DFT results

IrSb in P63/mmc by DFT-PBEsol => cell volume 77.29 Å³, number of atoms in the cell 4, volume per atom 19.32 Å³
Nb2VRu5B2 in P4/mbm by DFT (r2SCAN) => unit cell volume (20 atoms) 254.6 Å³
La4Bi3Te in P2/c by DFT (r2SCAN) => unit cell volume 580.3 Å³, number of atoms in the cell 16
BiSnCsI6 in P-31c by PET-OMAD-S+D3(BJ) (machine-learned potential) (remark: doubtful: it relaxed to a cell whose proportions differ from the given one's by over 8%) => cell volume V (18 atoms) 816.0 Å³
AlGaIn2Se4 in C2 by DFT (r2SCAN) => cell volume 448.7 Å³, number of formula units Z 2, volume per atom 28.05 Å³
BiSbSeTe2 in P2/m by optB88-vdW => cell volume 333.9 Å³, number of formula units Z 2
MnInCrO4 in Imma by r2SCAN+U => cell volume V (28 atoms) 335.4 Å³
TiZr3Hf2N6 in P-62m by DFT (LDA) => conventional cell volume (12 atoms) 132.7 Å³, volume per atom 11.06 Å³
ordered Cd0.5Zn0.5GeO3 in R-3 by DFT (r2SCAN) => conventional cell volume (hexagonal axes) 635.4 Å³, number of atoms in the cell 60
AlGa2Pd8 in Immm by DFT (r2SCAN) => unit cell volume 328.5 Å³, number of formula units Z 2, volume per atom 14.93 Å³
ordered Al0.5In0.5As0.25Sb0.75 in C2 by CAM-B3LYP+SOC => unit cell volume (16 atoms) 481.5 Å³, volume per atom 30.09 Å³
PdFrS2 in Cmcm by hybrid DFT (HSE06) => cell volume (16 atoms) 613.0 Å³
Ga2In2Se3Te in P3m1 by PET-MAD-S 1.6+D3(BJ) (machine-learned potential) => conventional cell volume 226.8 Å³, number of formula units Z 1
K2In2IBr5 in P1 by DFT-PBEsol => unit cell volume 363.8 Å³, number of atoms in the cell 10
Sn2CuAg2Ni in Immm by DFT (r2SCAN) => volume of the conventional unit cell 215.0 Å³, number of atoms in the cell 12, volume per atom 17.92 Å³
CdSnSSe in P2/m by PET-OMAD-S (machine-learned potential) => unit cell volume (Z = 2) 184.1 Å³